[rSCAN] cubic LiK3I4 (space group Pm-3m, #221) (remark: doubtful: it includes the strain energy of another functional's geometry): mixing enthalpy with respect to Fm-3m KI and Fm-3m LiI = 58.44 meV/atom